Simulation summary

## orthorhombic inverse perovskite OSiSr₃
r2SCAN+rVV10 results
conventional cell volume (Z = 4): 506.6 Å³

## AgBr₆Fr₂Lu in Fm3̄m
r2SCAN+rVV10 results
conventional cell volume: 1370 Å³
number of atoms in the cell: 40

## hcp Mg in P6₃/mmc
DFT-PBEsol results
conventional cell volume (2 atoms): 44.99 Å³
volume per atom: 22.49 Å³

## Li₂O₃Ti in C2/c
rigid-ion Morse (force field) results
conventional cell volume (Z = 4): 213.8 Å³